Simulation summary

Na$_{2}$MgBr$_{4}$ [Cmmm, #65], wavelength: 589 by DFT-HSE06 => HSE06 refractive index at 589 nm 1.71, HSE06 birefringence at 589 nm 0.016